Task: estimate the r2SCAN+rVV10 result for rock-salt LaS (space group Fm-3m).
Answer: mean on site force constant (La) 109 N/m and mean on site force constant (S) 115 N/m

Task: estimate the r2SCAN result for thiospinel Ni2CoS4 (space group Fd-3m).
Answer: mean on site force constant (Ni) 185 N/m, mean on site force constant (Co) 166 N/m and mean on site force constant (S) 151 N/m

Q: What does r2SCAN give for trigonal Ba1 Ge1 O6 Te1 (space group P312)?
A: The mean on site force constant (Ba) is 91 N/m, the mean on site force constant (Ge) is 424 N/m, the mean on site force constant (Te) is 765 N/m and the mean on site force constant (O) is 245 N/m.

Q: What does r2SCAN+rVV10 give for hexagonal Cl1 Po1 Sb1 (space group P63mc)?
A: The mean on site force constant (Sb) is 93 N/m, the mean on site force constant (Po) is 95 N/m and the mean on site force constant (Cl) is 25 N/m.

Q: What does r2SCAN give for PrNbO4 (space group C2/c)?
A: The mean on site force constant (Pr) is 212 N/m, the mean on site force constant (Nb) is 626 N/m and the mean on site force constant (O) is 211 N/m.

Q: What does r2SCAN give for tetragonal Ge2 O4 Sn1 (space group P42/mbc)?
A: The mean on site force constant (Sn) is 432 N/m, the mean on site force constant (Ge) is 170 N/m and the mean on site force constant (O) is 182 N/m.

Q: What does r2SCAN give for trigonal F6 Nb1 Rb2 (space group P-3m1)?
A: The mean on site force constant (Rb) is 35 N/m, the mean on site force constant (Nb) is 532 N/m and the mean on site force constant (F) is 100 N/m.

Q: What does r2SCAN give for AuSbO4 (space group Cc)?
A: The mean on site force constant (Au) is 435 N/m, the mean on site force constant (Sb) is 480 N/m and the mean on site force constant (O) is 232 N/m.

Task: estimate the r2SCAN result for orthorhombic Ba1 Lu2 O4 (space group Cmcm).
Answer: mean on site force constant (Ba) 133 N/m, mean on site force constant (Lu) 232 N/m and mean on site force constant (O) 143 N/m

Task: estimate the r2SCAN+rVV10 result for monoclinic CaSeO4·2H2O (space group C2/c).
Answer: mean on site force constant (Ca) 130 N/m, mean on site force constant (H) 268 N/m, mean on site force constant (Se) 975 N/m and mean on site force constant (O) 366 N/m

Task: estimate the r2SCAN+U result for triclinic C6 Ca3 Fe1 Mg2 O18 (space group P-1).
Answer: mean on site force constant (Ca) 123 N/m, mean on site force constant (Mg) 159 N/m, mean on site force constant (Fe) 159 N/m, mean on site force constant (C) 909 N/m and mean on site force constant (O) 401 N/m

Task: estimate the r2SCAN result for CaCO3 (space group P321).
Answer: mean on site force constant (Ca) 131 N/m, mean on site force constant (C) 899 N/m and mean on site force constant (O) 388 N/m

Task: estimate the r2SCAN result for SrCr2As2 (space group I4/mmm).
Answer: mean on site force constant (Sr) 52 N/m, mean on site force constant (Cr) 123 N/m and mean on site force constant (As) 126 N/m

Q: What does r2SCAN give for Chevrel-phase Mo3Te4?
A: The mean on site force constant (Mo) is 226 N/m and the mean on site force constant (Te) is 113 N/m.

Q: What does r2SCAN give for ZnMoN2 (space group P63/mmc)?
A: The mean on site force constant (Zn) is 103 N/m, the mean on site force constant (Mo) is 560 N/m and the mean on site force constant (N) is 244 N/m.

Task: estimate the r2SCAN+rVV10 result for trigonal O2 Rb6 Se1 (space group P31m).
Answer: mean on site force constant (Rb) 41 N/m, mean on site force constant (O) 54 N/m and mean on site force constant (Se) 44 N/m